Computed values

compound & symmetry & case & theory & remark & result \\
\hline
rhombohedral double perovskite lanthanum nickel manganite & - & - & r2SCAN+U & - & energy above the ground-state hull 0.0 meV/atom; theoretical density 6.96 g/cc \\
RbLi(NO3)2 & R-3 & - & DFT (r2SCAN) & - & theoretical density 2.72 g/cc; energy above the lowest-energy combination of other phases 21 meV/atom; cohesive energy Ec 3.92 eV/atom \\
ordered AuSe0.5S0.5 & Cm & - & r2SCAN with spin–orbit coupling & The undoped crystal's own electrons and holes change the coefficient by 10 μV/K or more up to 10¹⁸ per cm³ at 300 K, up to 10¹⁹ at 600 K and up to 10²⁰ at 900 K, and the second set's often at heavier doping and lower temperature too. Those values, of which some even have their sign reversed, hang on the gap, and on giving electrons and holes the same relaxation time. r2SCAN usually makes a gap too narrow. HSE06 gives these bands a gap of 0.55 eV & intrinsic electrical conductivity divided by the relaxation time at 300 K 0.034 ×10¹⁸ per Ω m s; intrinsic electrical conductivity divided by the relaxation time at 600 K 0.95 ×10¹⁸ per Ω m s; intrinsic electrical conductivity divided by the relaxation time at 900 K 3.6 ×10¹⁸ per Ω m s \\
Os2B3 & P6_3/mmc & - & DFT-LDA & - & formation enthalpy -0.27 eV/atom \\
In5Bi3S12 & C2/m & In self-interstitial & r2SCAN with HSE06 band edges & further charges may be stable & full width at half maximum of the emission band at 300 K for hole capture at charge +1 0.37 eV \\
Ga3RhCa4 & Pmm2 & - & DFT (r2SCAN) & - & stiffness coefficient c11 40.8 GPa; stiffness coefficient c12 34.7 GPa; stiffness coefficient c13 35.2 GPa; stiffness coefficient c22 95.0 GPa; stiffness coefficient c23 23.5 GPa; stiffness coefficient c33 69.8 GPa \\
BiY4Te2Se & P2/m & - & r2SCAN+rVV10 & - & principal EFG component Vzz at the Bi site -2.34 ×10²¹ V/m²; EFG asymmetry parameter η at the Bi site 0.71; absolute value of eQV_zz/h at the bismuth nucleus 23.9 MHz; highest nuclear quadrupole resonance frequency of bismuth 3.82 MHz; principal EFG component Vzz at the Se site -1.80 ×10²¹ V/m²; EFG asymmetry parameter η at the Se site 0.15 \\
Ni2FeNb & I4/mmm & - & DFT (r2SCAN) & - & magnetization M 0.55 μ_B/atom \\
CuMoNbTi & Pmmm & - & vdW-DF2 & - & computed E_gap 0.00 eV \\
ordered CuAlTe0.5Se1.5 & C2 & Mg-for-Al substitution, in the growth that favours it most & r2SCAN with HSE06 band edges & - & defect formation enthalpy with the Fermi energy at midgap 0.36 eV \\
SnIrRhSc & I-4m2 & - & DFT (r2SCAN) & - & D(EF) 0.23 per eV per atom \\
Y2GeSe4 & Fd-3m & - & r2SCAN+rVV10 shifted to the HSE06 gap & - & refractive index extrapolated to infinite wavelength 3.00; optical permittivity ε_opt 9.03; optical constant n at 589 nm 2.70; E_onset (direct absorption, α = 1/μm) 1.65 eV; computed excess of the optical onset over the energy gap 0.01 eV; E_onset (direct absorption, α = 10/μm) 1.67 eV \\
RhFeBa2O6 & Fm-3m & - & r2SCAN+U & - & highest nuclear quadrupole resonance frequency of oxygen 1.94 MHz \\
AuCuO2 & P6_3/mmc & - & DFT (r2SCAN) & - & density of states at the Fermi energy including spin-orbit interaction 0.32 per eV per atom \\
RuCo14Sr8LiO32 & Pm & - & r2SCAN+U & - & G 81 GPa; elastic modulus (E) 208 GPa \\
Pt3Ca3Ge & C2/m & - & DFT (r2SCAN) & metallic, and in good metals electrons carry most of the heat & Pugh ratio (K/G) 2.86; P-wave velocity VP 3.59 km s⁻¹; shear sound velocity 1.75 km s⁻¹; average speed of sound 1.97 km s⁻¹; ΘD 209 K; κph,min 0.50 W m⁻¹ K⁻¹ \\